First-principles data

AuPSe4 (P-1) was studied in r2SCAN+rVV10, where its average Bader volume per Au atom equals 25.8 Å^3, its average Bader volume per P atom equals 15.2 Å^3 and its average Bader volume per Se atom equals 31.9 Å^3.
Within r2SCAN+U, La2MgMnO6 (R-3) is found to have an average Bader volume per La atom of 17.3 Å^3, an average Bader volume per Mg atom of 4.3 Å^3, an average Bader volume per Mn atom of 6.4 Å^3 and an average Bader volume per O atom of 11.9 Å^3.
Within r2SCAN, K3Er2TmO6 (C2/m) is found to have an average Bader volume per K atom of 18.1 Å^3, an average Bader volume per Er atom of 12.9 Å^3, an average Bader volume per Tm atom of 12.6 Å^3 and an average Bader volume per O atom of 15.5 Å^3.
Within r2SCAN+rVV10, Pu2Se3 (Pnma) is found to have an average Bader volume per Pu atom of 21.0 Å^3 and an average Bader volume per Se atom of 28.7 Å^3.
C14H20O3S (C2) was studied in r2SCAN+rVV10, where its average Bader volume per C atom equals 10.0 Å^3, its average Bader volume per H atom equals 6.8 Å^3, its average Bader volume per O atom equals 16.6 Å^3 and its average Bader volume per S atom equals 6.8 Å^3.
C10H20Cl2N4Pd (P2_1/c) was studied in r2SCAN+rVV10, where its average Bader volume per N atom equals 11.8 Å^3, its average Bader volume per H atom equals 6.3 Å^3, its average Bader volume per Pd atom equals 18.2 Å^3, its average Bader volume per C atom equals 8.1 Å^3 and its average Bader volume per Cl atom equals 29.9 Å^3.
Zr8Co3Zn (C222) was studied in r2SCAN, where its average Bader volume per Zr atom equals 18.5 Å^3, its average Bader volume per Co atom equals 19.4 Å^3 and its average Bader volume per Zn atom equals 19.8 Å^3.
V2IrPt5 (Amm2) was studied in r2SCAN, where its average Bader volume per V atom equals 8.9 Å^3, its average Bader volume per Ir atom equals 16.4 Å^3 and its average Bader volume per Pt atom equals 16.5 Å^3.
Within r2SCAN+rVV10, BaCaBi (I4/mmm) is found to have an average Bader volume per Ba atom of 33.2 Å^3, an average Bader volume per Ca atom of 18.6 Å^3 and an average Bader volume per Bi atom of 59.4 Å^3.
Within r2SCAN, Sc3Mg2Cu (P4/mmm) is found to have an average Bader volume per Sc atom of 16.3 Å^3, an average Bader volume per Mg atom of 25.9 Å^3 and an average Bader volume per Cu atom of 27.5 Å^3.
Within r2SCAN, C1b MnAuSn is found to have an average Bader volume per Mn atom of 14.3 Å^3, an average Bader volume per Au atom of 26.1 Å^3 and an average Bader volume per Sn atom of 23.4 Å^3.
Within r2SCAN, LiTaIr2 (Fm-3m) is found to have an average Bader volume per Li atom of 2.8 Å^3, an average Bader volume per Ta atom of 11.9 Å^3 and an average Bader volume per Ir atom of 21.2 Å^3.